Calculated properties

Task: estimate the HSE result for V₄In₃ (P6/mmm) (remark: not the ground state; doubtful).
Answer: volume of the unit cell (7 atoms) 121.7 Å³

Q: What does GGA-PBEsol give for LiSc2NbO6 (Pm)?
A: The volume of the unit cell is 135.3 Å³ and the number of formula units Z is 1.

Task: estimate the GGA-PBEsol result for CdMnTe₂ (Cm).
Answer: volume of the unit cell 253.7 Å³, number of atoms in the cell 8 and volume per atom 31.71 Å³

Task: estimate the r2SCAN+rVV10 result for Tl6PbCd9Te6F14 (I-4m2).
Answer: volume of the unit cell (Z = 2) 1651 Å³ and volume per atom 22.93 Å³

Q: What does r²SCAN give for ZrCoP (Pnma)?
A: The volume of the unit cell (12 atoms) is 165.5 Å³.

Task: estimate the r²SCAN result for CaSrSn₂Se₆ (Imm2).
Answer: volume of the unit cell 559.7 Å³ and number of formula units Z 2

Q: What does r²SCAN give for CdAlF₅ (Immm)?
A: The volume of the unit cell (Z = 2) is 183.5 Å³.

Q: What does MACE-MPA-0 (machine-learned potential) give for Nb₃CON (Imm2) (remark: doubtful: it relaxed to a cell whose proportions differ from the given one's by over 8%)?
A: The volume of the unit cell is 281.5 Å³ and the number of formula units Z is 4.